First-principles data

r²SCAN+rVV10 predicts that the 3C-Ag(100)/orthorhombic CrSBr(001) interface (remark: this method failed a lab check: work of separation) has a work per unit area to separate the interface into two free surfaces of 0.54 J/m^2.
DFT-r2SCAN predicts that tetragonal lithium lanthanum titanium oxide (LiLaTiO4) (P4/nmm, #129) (at 300 K) has a frequency at which the normalised accumulated lattice thermal conductivity reaches 50% of 82 cm^-1 and a frequency at which the normalised accumulated lattice thermal conductivity reaches 90% of 345 cm^-1.
r²SCAN+rVV10 with HSE06 band edges predicts that F-43m ZnSe(110) on P-4m2 Si3Ge(112) [diamond structure (110)] has a VBO (ZnSe relative to Si3Ge) of -1.24 eV and a CBO (ZnSe relative to Si3Ge) of 0.275 eV.
DFT-r2SCAN predicts that L12 PdCu3 (Pm-3m) has an average phonon frequency of the Pd atoms of 153 cm^-1 and an average phonon frequency of the Cu atoms of 164 cm^-1.
DFT-HSE06 predicts that tetragonal Zr2ZnAl intermetallic (I4/mmm, #139) (remark: doubtful: it includes the strain energy of another functional's geometry) has a formation energy of -0.4 eV/atom.
DFT-HSE06 predicts that tetragonal KBrF (I4/mmm, #139) has a calculated energy gap of 3.2 eV.
DFT-r2SCAN predicts that TaVS (P21/c) has a Ta 5d partial density of states at the Fermi level per eV per Ta atom of 0.49, a V 3d partial density of states at the Fermi level per eV per V atom of 0.92 and a S 3p partial density of states at the Fermi level per eV per S atom of 0.037.
DFT-r2SCAN gives V3Ni2Rh3 (Pmmm) (remark: metallic, and in good metals electrons carry most of the heat) a ratio of bulk to shear moduli (K/G) of 2.06, a P-wave velocity V_P of 6.40 km/s, a sound velocity v_T (shear mode) of 3.47 km/s, a mean sound speed of 3.88 km/s, a characteristic Debye temperature Θ of 496 K and a minimum lattice thermal conductivity of 1.4 W m⁻¹ K⁻¹.
DFT-r2SCAN predicts that CaTaRu2 (P4/mmm) has a wavelength of the dip in R(λ) of 610 nm and a minimum reflectance of the dip of 44 %.
r²SCAN+rVV10 gives R-3m TlSbTe2(10-14) on F-43m GaP(110) a work per unit area to separate the interface into two free surfaces of 0.563 J/m^2, a shortest nearest-neighbour distance across the interface of 2.46 Å and an interfacial dipole of -0.751 eV.
r²SCAN shifted to the HSE06 gap predicts that orthorhombic CaLaO(BO3) (Pnma, #62) has a direct absorption onset at α = 1 μm⁻¹ of 6.05 eV, a calculated E_onset − E_g of 0.56 eV, a direct absorption onset at α = 10 μm⁻¹ of 6.84 eV, a direct contribution to the absorption coefficient at 589 nm of 0.00 per μm and an ideal solar cell efficiency η (thickness L = 0.5 μm, direct absorption) of 0.0 %.
DFT-HSE06 predicts that tetragonal Ru2ZnGa intermetallic (I4/mmm, #139) has a calculated energy gap of 0.0 eV.
DFT-r2SCAN predicts that cubic Laves phase LaPt2 has a plasma frequency ω_p of 3.1 eV, a root mean square electron velocity on the Fermi surface of 0.50 ×10⁶ m/s, a total density of states at E_F (spin up + spin down) of 0.30 per eV per atom, an Eliashberg coupling constant λ of 0.22, a transport electron-phonon coupling constant of 0.22 and a λ_tr-weighted median phonon energy of 8.5 meV.
r²SCAN+rVV10 predicts that the TiO2(101) (I41/amd)/M'-type GdTaO4(010) interface has a work per unit area to separate the interface into two free surfaces of 1.18 J/m^2, a shortest nearest-neighbour distance across the interface of 1.89 Å and an interfacial dipole of 0.0606 eV.
r²SCAN + spin-orbit coupling predicts that FeCoPt (P63/mmc) has an orbital contribution to the Pt magnetic moment with spins oriented along the c axis of 0.092 Bohr magnetons.
r²SCAN+U predicts that monoclinic lanthanum nickel platinum oxide (La2NiPtO6) (P21/c, #14) has a Ni quadrupolar coupling constant C_Q (absolute value) of 2.52 MHz and a highest nuclear quadrupole resonance frequency of nickel of 1.31 MHz.